Simulation summary

Ti₂TaMo₆ in C2/m, #12; r2SCAN; cell volume V: 287.1 Å³; number of atoms in the cell: 18
Ag₂CdSiTeSe₃ in Cm, #8; r2SCAN+rVV10; cell volume V (16 atoms): 424.3 Å³
Ba2NiRuTe6 in P-1; r2SCAN; cell volume V (Z = 2): 643.4 Å³; volume per atom: 32.17 Å³
YSc4N5 in Immm; SevenNet-l3i5+D3(BJ) (machine-learned potential); cell volume V (20 atoms): 237.8 Å³
Cs2SnI6 in Fm-3m; N12; cell volume V (36 atoms): 1685 Å³; volume per atom: 46.80 Å³
Mo₂CrRuN₄ in P3m1, #156; SevenNet-0 (machine-learned potential); cell volume V (8 atoms): 77.21 Å³; volume per atom: 9.652 Å³
Ge₂Si₃ in R3m, #160; PBEsol; cell volume V (hexagonal axes): 631.2 Å³; number of formula units Z: 6
K₃Tl₃Bi₂ in Cmcm, #63; r2SCAN; cell volume V (Z = 4): 1308 Å³
BaCo₂C₂ in I4/mmm, #139; PBEsol; cell volume V: 129.7 Å³; number of formula units Z: 2; volume per atom: 12.97 Å³
CsRbSnFI₅ in Imm2, #44; PBEsol; cell volume V: 741.8 Å³; number of atoms in the cell: 18
Li2AlSi in F-43m; r2SCAN; cell volume V (16 atoms): 238.4 Å³
BeSe in P4/nmm, #129; rVV10; cell volume V (Z = 2): 75.63 Å³
PoGa₂S₄ in I4/m, #87; r2SCAN+D3(BJ); cell volume V (14 atoms): 333.1 Å³
ScAlO₃ in P2₁/m, #11; HSE06; cell volume V: 118.1 Å³; number of atoms in the cell: 10
CaCo2Si2 in I4/mmm; r2SCAN; cell volume V: 147.7 Å³; number of atoms in the cell: 10; volume per atom: 14.77 Å³
CrSi in P2₁/c, #14; PBEsol; cell volume V: 93.19 Å³; number of atoms in the cell: 8